{"compound": "Ga0.364Al0.636As", "space_group": "F-43m", "system": "random alloy", "method": "HSE06", "calculated band gap with spin-orbit coupling [eV]": 1.97, "calculated least direct gap [eV]": 2.23, "calculated gap bowing [eV]": 0.06}